Formula  Symmetry  System  Theory  Remark  Result
monoclinic RbLiSO4  No. 14  -  DFT (r2SCAN)  -  energy above the convex hull 0.0 meV atom⁻¹; crystal binding energy relative to isolated atoms 4.43 eV atom⁻¹; ρ 2.98 g/cm^3
rhombohedral LaPd4CuGa2  No. 166  -  DFT (r2SCAN)  -  real dielectric function ε1(633 nm) -8.9; absorptive part ε2 of the complex permittivity for 633 nm light 12
rhombohedral Mg3MnNi8(0001) slab  No. 160  slab: large  DFT (r2SCAN)  -  ΔE_S* (r2SCAN) -2.56 eV
Ca6Mg2CN  P4/mmm  at 0.5 GPa  DFT (r2SCAN)  -  cell length a 5.071 Å; unit-cell edge length c 10.10 Å; ρ 2.015 g/cm^3; mean NN distance 2.719 Å; minimum first-shell distance around Mg 3.568 Å; longest Mg bond length in the first coordination shell 3.588 Å
triclinic AuSnTe3  No. 2  -  r²SCAN+rVV10  -  lightness in the CIE L*a*b* color space 74; a* value 0.00; CIELAB b* -5; chroma C* 5
FrAtBr2  R-3m  -  r²SCAN+rVV10  -  energy offset between the first and second valence bands 0.26 eV
triclinic C6H8Cu2Mo3N6O10  No. 2  -  r²SCAN+rVV10 shifted to the HSE06 gap  -  refractive index for 589 nm light polarised at an angle of 20° to the a-axis 2.01; principal refractive index at 589 nm (axis inclined 8° to c) 2.14; 589 nm refractive index along an indicatrix axis inclined at 25° to b 2.29
tetragonal ZnSc(PO4)(SO4)  No. 119  -  r²SCAN+U, scaled to measurement  -  Mn²⁺ luminescence energy from r2SCAN+U 2.59 eV
orthorhombic BiSbTe  No. 62  -  r²SCAN+SOC  The undoped crystal's own electrons and holes change the coefficient by 10 μV/K or more up to 10²⁰ per cm³ at 300 K, up to 10²⁰ at 600 K and up to 10²¹ at 900 K, and the second set's often at heavier doping and lower temperature too. Those values, of which some even have their sign reversed, hang on the overlap, and on giving electrons and holes the same relaxation time. r2SCAN can close a real gap. HSE06 gives these bands no gap  Seebeck coefficient S of the undoped material at 300 K -6 uV/K; Seebeck coefficient S of the undoped material at 600 K -21 uV/K; Seebeck coefficient S of the undoped material at 900 K -41 uV/K
YPdBi  P63mc  -  DFT (r2SCAN)  -  D(EF) 0.076 per eV per atom
C12H14Cl4N2O2U  P-1  -  r²SCAN+rVV10  -  Vzz at the O nucleus 0.27 ×10²¹ V/m²; O-site field-gradient asymmetry parameter 0.25; magnitude of e²qQ/h at the O site 0.167 MHz; O NQR frequency ν_NQR (highest line) 0.049 MHz
blödite-type Na2Mn(SO4)2·4H2O  -  -  r²SCAN+U  -  magnetization 0.23 T
monoclinic HgCdTe2  No. 8  -  r²SCAN+rVV10 and r²SCAN  signs depend on the cell's orientation  d11 0.5 pC/N; d12 -2.4 pC/N; d13 0.7 pC/N; d15 4.7 pC/N; d24 -2.8 pC/N; d26 -7.5 pC/N
BaV2O5(SeO3)  Pnma  -  DFT (PBE)  -  formation energy -2.15 eV atom⁻¹
tetragonal Ca4AsNSe  No. 107  -  DFT (r2SCAN)  signs depend on the cell's orientation  linear electrooptic coefficient r33 (electronic only) -0.05 pm/V; linear electrooptic coefficient r13 (electronic only) 0.30 pm/V; linear electrooptic coefficient r51 (electronic only) 0.32 pm/V
orthorhombic Nb6Mo5Al  No. 71  -  DFT (r2SCAN)  -  absorption cross section per unit volume of a small sphere in water from 400 to 700 nm 10 μm²/μm³; absorption cross section per unit volume of a small sphere in water from 700 to 1350 nm 3.1 μm²/μm³